1. Mg4VPt5 (P4/mmm): r2SCAN N(EF) 0.34 per eV per atom
2. CuRh2Sb (Fm-3m): r2SCAN N(EF) 0.67 per eV per atom
3. Na2Cu2UTe4 (C2/m): r2SCAN+rVV10 N(EF) 0.26 per eV per atom
4. Ni2CoSr (R-3m): r2SCAN N(EF) 0.99 per eV per atom
5. GaNi4Ca2As3 (P-4m2): r2SCAN N(EF) 0.60 per eV per atom
6. La4CAs (C2/c): r2SCAN N(EF) 0.74 per eV per atom
7. Ru3TiHf2 (P4/mmm): r2SCAN N(EF) 0.20 per eV per atom
8. Sc2TiRh3 (P4/mmm): r2SCAN N(EF) 0.66 per eV per atom